Crystal, Space group, Functional, Remark, Total spin moment [μB per formula unit]
monoclinic Pt4Rh3As10P4, "P21/c, #14", DFT (r2SCAN), -, 0.00
monoclinic AlHgF4, "C2/m, #12", hybrid DFT (HSE06), -, 0.00
orthorhombic Co4MnSc, "Cmmm, #65", DFT (r2SCAN), -, 9.59
triclinic Ag3Co4Ru, "P1, #1", DFT (PBEsol), another spin order may be lower, 7.13